r2SCAN run on Fe₈Co (space group No. 139) finished: Fe 3d contribution to N(E_F) in states per eV per Fe atom = 0.68, Co 3d contribution to N(E_F) in states per eV per Co atom = 0.29
r2SCAN run on Sc₈SbAs₃Te₄ (space group No. 166) finished: mean atoms-in-molecules (AIM) charge on Sc = 1.60 e, mean atoms-in-molecules (AIM) charge on Sb = -1.70 e, mean atoms-in-molecules (AIM) charge on As = -1.90 e, mean atoms-in-molecules (AIM) charge on Te = -1.35 e
r2SCAN run on BaAu2In2 (space group Pnma) finished: G = 19 GPa, Young's modulus E = 50 GPa
r2SCAN + SOC run on SrZn₂P₂ (space group No. 164) (remark: The undoped crystal's own electrons and holes change the coefficient by 10 μV/K or more up to 10¹⁸ per cm³ at 900 K, and the second set's often at heavier doping and lower temperature too. Those values hang on the gap, and on giving electrons and holes the same relaxation time. r2SCAN usually makes a gap too narrow. HSE06 gives these bands a gap of 1.45 eV) finished: undoped electrical conductivity over relaxation time along the a axis at 600 K = 0.00035 ×10¹⁸ per Ω m s, undoped electrical conductivity over relaxation time along the a axis at 900 K = 0.022 ×10¹⁸ per Ω m s, intrinsic σ/τ along c at 600 K = 0.00010 ×10¹⁸ per Ω m s, intrinsic σ/τ along c at 900 K = 0.0069 ×10¹⁸ per Ω m s
r2SCAN run on VMnAs (space group No. 129) finished: DOS(E_F) = 0.40 per eV per atom
r2SCAN+rVV10 run on CsRb2Ba2Br7 (space group Imm2) finished: ΔH_f = -2.17 eV per atom
r2SCAN run on K2YF5 (space group Pnma), at 300 K finished: median mean free path Λ of thermal energy carriers = 9.5 nm, median group velocity of heat-carrying phonons = 2.2 km s⁻¹, median τ of heat-carrying phonons = 3.6 ps
r2SCAN run on LaHfIn6 (space group P4/mmm) finished: mean atoms-in-molecules (AIM) charge on La = 1.22 e, mean atoms-in-molecules (AIM) charge on Hf = 1.08 e, mean atoms-in-molecules (AIM) charge on In = -0.38 e
r2SCAN run on CsIrS2 (space group R3m) finished: lattice parameter a = 3.748 Å, c lattice constant = 22.23 Å, density ρ = 7.169 g/cm^3, mean NN distance = 2.652 Å
r2SCAN run on Cu4HfS4 (space group I-42m) finished: mean phonon frequency ⟨ω⟩ for Cu atoms = 111 cm^-1, mean phonon frequency ⟨ω⟩ for Hf atoms = 149 cm^-1, mean phonon frequency ⟨ω⟩ for S atoms = 259 cm^-1
BEEF-vdW run on Ba₈Be₂₄O₃₁ (space group No. 5), compare: mixture finished: BEEF-vdW formation energy = -2.665 eV per atom, σ(ΔE_f) over the BEEF-vdW ensemble = 0.329 eV per atom, ensemble uncertainty of the reaction energy for formation from the competing phases = 41 meV/atom, fraction of ensemble samples in which its formation from the competing phases is energetically favourable = 25 %
r2SCAN run on Zr₂FePdSb₂ (space group No. 122) finished: clamped-ion dielectric permittivity ε(∞) = 18.4, ionic contribution to the dielectric constant = 10.7, refractive index = 4.28, birefringence δ = 0.012, normal-incidence reflectivity from ε_∞ = 0.386, electronic polarisability = 24.5 Å³ per formula unit